Simulation summary

| formula | space group | theory | result |
|---|---|---|---|
| YNi$_4$Sn | Cmmm, #65 | r2SCAN | average partial charge on yttrium by Bader partitioning 1.71 e; average partial charge on nickel by Bader partitioning -0.42 e; average partial charge on tin by Bader partitioning -0.04 e |
| Ir$_2$TiAl | I4/mmm, #139 | r2SCAN | average partial charge on iridium by Bader partitioning -1.86 e; average partial charge on titanium by Bader partitioning 1.60 e; average partial charge on aluminum by Bader partitioning 2.11 e |